First-principles data

When beta-beryllia is calculated with harmonic phonons in HSE06 (as a correction to r2SCAN's), the mean phonon frequency by HSE06 is 627 cm⁻¹, the zero-point energy by HSE06 is 116.7 meV per atom, the lowest frequency by HSE06 among the waves that double the primitive cell (negative if imaginary) is 223 cm⁻¹ and the top of the phonon spectrum by HSE06 is 1175 cm⁻¹.